DFT results

r2SCAN+rVV10 predicts that C16H8Cl2Cu2N4O2 in P-1 has a shortest C–H bond length of 1.08 angstrom, a shortest C–O bond length of 1.24 angstrom, a shortest C–N bond length of 1.35 angstrom, a shortest Cu–N bond length of 1.90 angstrom and a shortest Cu–Cl bond length of 2.23 angstrom.